Calculated properties

r2SCAN run on SnPd₈Ge₂ (Immm, no. 71) finished: E_hull = 38 meV per atom, E_coh = 4.44 eV per atom, density of states at the Fermi energy = 0.28 per eV per atom, unenhanced Sommerfeld coefficient γ = 7.2 mJ/(mol K²), density = 10.79 g/cc, DFT+SOC formation energy = -0.449 eV per atom
PET-OMAD-S (machine-learned potential) run on calcium cyanamide (CaCN2) (C2/m, no. 12) finished: directionally averaged linear coefficient of thermal expansion (CTE) at 300 K = 8.666 10⁻⁶/K, average Grüneisen parameter at 300 K = 0.859, isobaric heat capacity at 300 K = 69.36 J/(mol K), entropy S at T = 298.15 K = 72.68 J/(mol K) [lab value: CaCN2 (F5_1, R-3m): heat capacity = 83.2 J/(mol K) (298 K), standard entropy = 81.6 J/(mol K) (298 K)]